DFT results

According to PET-OMat-S+D3(BJ) (machine-learned potential), C6H11NO5 (space group P1) has a cell volume V of 185.8 Å³ and a number of atoms in the cell of 23.
At the r2SCAN level, hexagonal HfPdIn (space group P-62c, #190) shows a conventional cell volume of 342.5 Å³, a number of formula units Z of 6 and a volume per atom of 19.03 Å³.
At the PBEsol level, Fr4Mg2Se3S (space group Cm) shows a conventional cell volume of 732.6 Å³ and a number of atoms in the cell of 20.
According to r2SCAN, orthorhombic MoZn₅ (space group Cmmm, #65) has a cell volume (Z = 2) of 168.6 Å³.
According to r2SCAN, LaNi4Si (space group Cmmm) has a volume of the conventional unit cell of 169.6 Å³ and a number of atoms in the cell of 12.
According to RPBE, beta-dimolybdenum nitride has a volume of the unit cell (Z = 4) of 147.2 Å³ and a volume per atom of 12.27 Å³.
According to HSE06, monoclinic calcium dioxide (space group C2/c, #15) has a unit cell volume (Z = 4) of 148.7 Å³.
According to r2SCAN, rhombohedral Ba₃Sb₂O₈ (space group R-3m, #166) has a unit cell volume (hexagonal axes, Z = 3) of 684.5 Å³ and a volume per atom of 17.55 Å³.
At the PBEsol level, orthorhombic PtSn₄ (space group Ccce, #68) shows a unit cell volume of 466.4 Å³ and a number of atoms in the cell of 20.
At the SevenNet-l3i5 (machine-learned potential) level, orthorhombic Na₃Br₂Cl (space group Cmcm, #63) shows a unit cell volume (Z = 4) of 630.3 Å³.
At the SevenNet-0+D3(BJ) (machine-learned potential) level, monoclinic GaAlN₂ (space group Cm, #8) shows a cell volume of 175.2 Å³ and a number of formula units Z of 4.
At the MACE-MPA-0 (machine-learned potential) level, trigonal Pd₂Cd₃ (space group P-3m1, #164) shows a cell volume of 103.1 Å³ and a number of formula units Z of 1.
At the r2SCAN+U level, monoclinic KNaVO₃ (space group C2/c, #15) shows a volume of the unit cell (24 atoms) of 331.2 Å³.
At the HSE06 level, monoclinic ordered CdSn₀.₅Ge₀.₅PAs (space group C2, #5) shows a unit cell volume (16 atoms) of 405.7 Å³.
At the AM05 level, indium mononitride shows a unit cell volume (4 atoms) of 63.52 Å³.
According to r2SCAN, hexagonal carborundum (space group P-6m2, #187) has a unit cell volume of 17.96 Å³, a number of atoms in the cell of 2 and a volume per atom of 8.982 Å³.
At the r2SCAN level, cubic magnesium monoxide (space group Pm-3n, #223) shows a unit cell volume of 173.3 Å³, a number of atoms in the cell of 12 and a volume per atom of 14.44 Å³.
According to r2SCAN, orthorhombic Zr₃S₄ (space group Cmmm, #65) has a unit cell volume of 275.7 Å³, a number of formula units Z of 2 and a volume per atom of 19.69 Å³.
At the PET-OMat-S (machine-learned potential) level, tetragonal Si₂GeC (space group P-4m2, #115) shows a unit cell volume (4 atoms) of 61.38 Å³ and a volume per atom of 15.34 Å³.
According to PBEsol, tetragonal AgTlSe₂ (space group I-4m2, #119) has a unit cell volume of 190.6 Å³ and a number of formula units Z of 2.
At the rev-vdW-DF2 level, 1T-niobium(IV) sulfide shows a conventional cell volume of 56.91 Å³ and a number of formula units Z of 1.
According to r2SCAN, trigonal Ni₂Ir₇C (space group P-3m1, #164) has a unit-cell volume of 127.2 Å³ and a number of formula units Z of 1.
At the PBEsol level, tetragonal SmTeF (space group P4/nmm, #129) shows a unit cell volume (6 atoms) of 127.7 Å³.
At the PBEsol level, dolomite (CaMgC₂O₆) shows a unit cell volume (hexagonal axes) of 319.1 Å³ and a number of formula units Z of 3.
According to r2SCAN, cubic RbBi₂ (space group Fd-3m, #227) has a unit cell volume (24 atoms) of 893.0 Å³.
According to r2SCAN, orthorhombic Ag₂Ta₂O₃F₆ (space group P2₁2₁2₁, #19) has a volume of the conventional unit cell (Z = 4) of 735.8 Å³ and a volume per atom of 14.15 Å³.
According to r2SCAN, monoclinic Y₂GaSi (space group P2₁/m, #11) has a unit cell volume of 182.3 Å³ and a number of formula units Z of 2.
At the PBEsol level, Hg3SSe2 (space group P3m1) shows a unit cell volume (12 atoms) of 332.0 Å³.
According to r2SCAN, monoclinic Mg₄PdGa (space group C2/c, #15) has a unit cell volume of 486.2 Å³ and a number of formula units Z of 4.
At the HSEsol level, cubic caesium hexachloroantimonate (space group F-43m, #216) shows a unit cell volume of 1117 Å³ and a number of formula units Z of 4.
At the vdW-DF-cx level, tetragonal ordered Sc₀.₂In₀.₈N (space group I-4m2, #119) shows a conventional cell volume (20 atoms) of 313.1 Å³.
According to r2SCANh, orthorhombic CuGePS (space group Pca2₁, #29) has a conventional cell volume of 299.0 Å³ and a number of formula units Z of 4.